Simulation summary

- SrPb (space group P21/m): PBE cell volume (Z = 2) 149.3 Å³
- Zn4Cu4Sr3 (space group #71): r2SCAN cell volume (22 atoms) 447.9 Å³
- SnCaS3 (space group #14): r2SCAN+rVV10 cell volume (Z = 4) 518.8 Å³
- Ga3Cu5La2 (space group #72): r2SCAN cell volume 720.8 Å³, number of formula units Z 4
- ZnSc3N (space group #63): MACE-MPA-0 (machine-learned potential) cell volume (Z = 4) 344.1 Å³
- full-Heusler SnRu2Mn: OFR2 (remark: not the ground state) cell volume (16 atoms) 234.2 Å³
- zinc-blende BeO: Tersoff (force field) cell volume (8 atoms) 59.32 Å³
- Al4Re (space group #229): r2SCAN cell volume (10 atoms) 194.2 Å³